Calculated properties

Calculations on MgSc2N (R-3m) with vdW-DF yield a volume of the conventional unit cell (hexagonal axes) of 218.7 Å³, a number of atoms in the cell of 12 and a volume per atom of 18.22 Å³.
With GGA-PBEsol, we obtain for Ag1 Cr1 F3 (I4/mcm) a unit cell volume (Z = 4) of 255.0 Å³ and a volume per atom of 12.75 Å³.
Calculations on Bi1 In2 Ni1 Pd1 (P3m1) with r²SCAN yield a volume of the conventional unit cell (Z = 1) of 103.4 Å³ and a volume per atom of 20.68 Å³.
With PET-MAD-S 1.6 (machine-learned potential), we obtain for Al1 Ca3 (Fm-3m) a volume of the conventional unit cell of 498.0 Å³ and a number of atoms in the cell of 16.
With rev-vdW-DF2, we obtain for Cr1 O4 Sr1 (P21/c) a conventional cell volume of 344.2 Å³ and a number of atoms in the cell of 24.
Calculations on KBrCl2 (R-3m) with LDA yield a volume of the unit cell (hexagonal axes) of 305.2 Å³, a number of formula units Z of 3 and a volume per atom of 25.43 Å³.
With HSE06, we obtain for Zr2Co2Sn (Cmmm) (remark: doubtful: it relaxed to a cell whose proportions differ from the given one's by over 8%) a unit cell volume (10 atoms) of 172.0 Å³.
With PBE+U, we obtain for Al3 Ba2 Eu1 Ga2 (P63/mmc) a volume of the conventional unit cell of 442.2 Å³ and a number of atoms in the cell of 16.
Calculations on Al1 Ti3 (Pm-3n) with HISS yield a volume of the unit cell (8 atoms) of 133.7 Å³ and a volume per atom of 16.71 Å³.
With GGA-PBEsol, we obtain for Cu1 O4 W1 (P21/c) (remark: not the ground state) a unit-cell volume of 130.8 Å³ and a number of atoms in the cell of 12.
Calculations on Zr4RuAu (P4/mmm) with r²SCAN yield a cell volume V (6 atoms) of 120.6 Å³.
Calculations on Ge1 In2 Mg1 O6 (P-6m2) with GGA-PBEsol yield a unit cell volume (10 atoms) of 118.5 Å³.
With r²SCAN, we obtain for Dy1 Rh1 Te1 (F-43m) a cell volume (Z = 4) of 273.0 Å³.
With r²SCAN+rVV10, we obtain for rhombohedral YOCl a unit-cell volume (hexagonal axes) of 345.1 Å³ and a number of formula units Z of 6.
With HSE06, we obtain for N3 V5 W1 (P3m1) a unit-cell volume of 94.53 Å³ and a number of formula units Z of 1.
Calculations on Sr6AlGaN6 (P-6) with PET-OMat-S (machine-learned potential) yield a cell volume of 274.2 Å³ and a number of atoms in the cell of 14.
With PET-MAD-S 1.6 (machine-learned potential), we obtain for Zr3TiN4 (P4/mmm) a cell volume V of 92.84 Å³ and a number of formula units Z of 1.
Calculations on Lu3Ru2Pd (P4/mmm) with r²SCAN yield a volume of the conventional unit cell of 112.1 Å³ and a number of atoms in the cell of 6.
Calculations on MgCd2Hg2Te5 (R3m) with r²SCAN yield a unit cell volume (hexagonal axes, 30 atoms) of 1052 Å³.
With revPBE, we obtain for In2 La1 Pd1 (Cmmm) a cell volume V of 419.7 Å³ and a number of formula units Z of 4.
With r²SCAN, we obtain for In2 Zr1 (I41/amd) a cell volume of 531.4 Å³ and a number of atoms in the cell of 24.
With r²SCAN+rVV10, we obtain for Br4 Fe1 Pb1 (C2/m) a conventional cell volume (Z = 2) of 362.2 Å³.
Calculations on WAu (Pm-3m) with EAM (force field) yield a unit-cell volume (2 atoms) of 33.92 Å³.
Calculations on Mn1 Ni4 O6 (C2/m) with r²SCAN+U yield a cell volume (Z = 2) of 212.1 Å³.